rock-salt strontium selenide (Fm$\bar{3}$m) by DFT (PBEsol) -> lattice parameter a 6.204 Å, ρ$_{calc}$ 4.633 g/cm3, average nearest-neighbor distance ⟨d$_{NN}$⟩ 3.102 Å, mean Se–neighbor distance (6 nearest neighbors) 3.102 Å; vs measured: a = 6.24 Å (NaCl type), density 4.544 g/cm³